Computed values

DFT-r2SCAN run on YMg2Pt in Cmcm finished: ε″ (interband, 3 eV) = 7.4, ε″ (interband, 5 eV) = 4.7
DFT-r2SCAN run on AcIrF7 in P21 finished: energy above the hull (EAH) = 0.0 meV per atom, atomisation energy per atom = 4.80 eV per atom, mass per unit volume = 6.05 g/cc, SOC-corrected formation energy = -2.961 eV per atom
DFT-r2SCAN run on germanium monoxide in Pca21 finished: Fröhlich-model mass m* of valence-band holes = 1.1 m_0, electron Fröhlich mass = 0.95 m_0
DFT-r2SCAN run on YVNi2Sn2 in Pmn21 finished: calculated direct band gap with SOC = 0.57 eV
DFT-r2SCAN run on YbIr6Si4 in P-6m2 finished: density of states at the Fermi level = 0.67 per eV per atom
DFT-r2SCAN run on SnSi2As4 in P-42m finished: centroid of the Sn-projected phonon DOS = 134 cm^-1, centroid of the Si-projected phonon DOS = 311 cm^-1, centroid of the As-projected phonon DOS = 159 cm^-1
r²SCAN+rVV10 run on C10H15Cl2N3Zn in P-1 finished: principal EFG component V_zz at the Zn site = 3.43 ×10²¹ V/m², Zn-site field-gradient asymmetry parameter = 0.37, absolute value of the nuclear quadrupole coupling constant of zinc = 10.1 MHz, highest nuclear quadrupole resonance frequency of zinc = 2.96 MHz
DFT-HSE06 run on NbSb4 in C2/c finished: atomic volume = 27.6 A^3/atom
DFT-r2SCAN run on LaPd2 in P6/mmm finished: La 5d electron count per atom (filled states) = 1.8, occupied La 5d band center relative to the Fermi level = -2.59 eV, La 4f electron count per atom (filled states) = 0.2, occupied La 4f band center relative to the Fermi level = -2.25 eV, Pd 4d electron count per atom (filled states) = 9.3, occupied Pd 4d band center relative to the Fermi level = -2.91 eV
r²SCAN + SOC run on C16H16ClNO2S in P-1 finished: energy separation of the spin-split valence bands = 0.00 meV, α (VB spin splitting) = 0.00 eV Å, magnitude of the conduction-band spin splitting = 0.00 meV, spin-splitting coefficient α for conduction electrons = 0.00 eV Å
DFT-HSE06 run on vanadium(V) oxyfluoride in P21/c finished: calculated E_g = 4.47 eV
DFT-r2SCAN run on Sr2CmOsO6 in P21/c finished: average Sr Bader charge = 1.62 e, mean net atomic charge of curium from Bader analysis = 2.06 e, average Os Bader charge = 2.32 e, average O Bader charge = -1.27 e